DFT results

- Zn3CdSe3Te (space group Pmm2), +1.2% uniaxial strain parallel to [010]: HSE06 hybrid DFT lowest zone-center optical phonon frequency (negative if imaginary) 47.83 cm-1
- Co2TeO3F2 (space group Pnma), temperature: 600 K: r2SCAN+U upper cut-off frequency enclosing 50% of the integrated spectral thermal conductivity κ(ω) 54 cm-1, upper cut-off frequency enclosing 90% of the integrated spectral thermal conductivity κ(ω) 200 cm-1
- Fm-3m NaCl (110)/Pnma Bi2S3 (100) stack: r2SCAN+rVV10 with HSE06 band edges hole barrier from NaCl into Bi2S3 -1.69 eV
- YbSiBr6 (space group P-3): r2SCAN+rVV10 formation energy per atom -1.4 eV/atom
- Tl5P3S3 (space group Pmm2): r2SCAN meta-GGA volume per atom 29 Å^3/atom
- Au-Ga-Bi compound AuGaBi3 (space group Ima2): r2SCAN+rVV10 average net Bader charge per Au atom -0.75 e, average net Bader charge per Ga atom 0.41 e, average net Bader charge per Bi atom 0.11 e
- ScGe2TaO6 (space group Amm2): r2SCAN meta-GGA (remark: without LO-TO splitting) top zone-centre optical mode 756 cm-1
- Sr3Cr2O5 (space group Immm): r2SCAN meta-GGA formation energy per atom -2.6 eV/atom
- Rb2KZnF6 (space group I4/m): HSE06 hybrid DFT maximum absolute local magnetic moment on Zn (atomic-sphere integration) 0.32 μB, maximum absolute local magnetic moment on F (atomic-sphere integration) 0.17 μB
- La-Ta-Nb-Au compound La2TaNb3Au4 (space group C222), at the lattice parameters of La2TaNb3Ir4: DFT (PBEsol) lowest zone-center optical phonon frequency (negative if imaginary) -77.85 cm-1
- Sc6NiGa5 (space group Cmmm): r2SCAN meta-GGA shear modulus μ 42.0 GPa, elastic modulus 109 GPa, Poisson ratio 0.30, theoretical density 5.15 g/cc, bulk modulus (K) 88.5 GPa, Ranganathan–Ostoja-Starzewski anisotropy index 2.8
- Ni-Pd-Sn compound Ni7PdSn8 (space group P-1), (001) facet, non-spin-polarized: r2SCAN meta-GGA workfunction 4.6 eV
- ytterbium chromium carbide Yb2Cr2C3 (space group C2/m): r2SCAN meta-GGA N(EF) with SOC 0.94 per eV per atom
- ordered Mg0.5Zn0.5O (space group P3m1), (10-10) facet, top layer ZnO, then MgO, from the bulk band edges: r2SCAN meta-GGA surface electron affinity χ 4.2 eV
- Cd3SeS2 (space group Cmc21): HSE06 hybrid DFT calculated Eg^dir 1.96 eV, calculated band-gap energy (incl. SOC) 1.90 eV
- HfTaB4 (space group P6/mmm): r2SCAN meta-GGA ħω_p 7.38 eV, root mean square (RMS) electron velocity on the Fermi surface 9.76 ×10⁵ m/s, ρλ 8.98 ×10⁻¹⁶ Ω m², minimum plasma frequency 7.11 eV, Drude plasma energy (maximum over directions) 7.51 eV, ρ × λ (best axis) 8.60 ×10⁻¹⁶ Ω m²
- Yb2AmTaO6 (space group P21/c): HSE06 hybrid DFT calculated band gap 0.7 eV
- BaSbO2Cl (space group Cmcm), barium monovacancy, at the chemical potential limit most favorable to the defect: r2SCAN with HSE06 band edges (remark: further charges may be stable) formation energy with the Fermi level at midgap 0.85 eV
- CaFe2O4-type magnesium aluminate, neutral oxygen monovacancy, oxygen-rich environment: r2SCAN meta-GGA defect formation enthalpy ΔHf 7.3 eV
- europium osmium antimonide EuOs4Sb12 (space group Im-3): r2SCAN+rVV10 Sb 5s-band center vs. EF (occupied states) -9.10 eV, Sb 5p PDOS per atom integrated over occupied states 3.2, Sb 5p-band center vs. EF (occupied states) -2.90 eV
- MnFe2O4 (manganese ferrite) (space group Imma): r2SCAN+U theoretical density 4.99 g/cc, energy relative to competing phases 30 meV atom⁻¹; vs measured: MnFe2O4 (jacobsite, Fd-3m): density = 5.1 g/cm³
- ordered Sn0.5Ge0.5O2 (space group Cmmm), germanium antisite on the tin site: r2SCAN with HSE06 band edges zero-phonon line for electron capture in charge state +1 2.39 eV, relaxation energy for electron capture in charge state +1 1.18 eV, mean phonon energy ħω for electron capture at q = +1 56 meV, Huang–Rhys factor S (lower bound, electron capture, q = +1) 21.1, classical electron capture barrier for charge state +1 0.31 eV, vertical emission energy for radiative electron capture by the +1 state 1.21 eV
- VGaO3 (space group R-3): DFT (PBEsol) (remark: without LO-TO splitting) top zone-centre optical mode 663 cm-1
- yttrium germanide YGe3 (space group Cmcm), ε_biax = +2.4% in the (010) plane: rev-vdW-DF2 lowest zone-center optical phonon frequency (negative if imaginary) 36.99 cm-1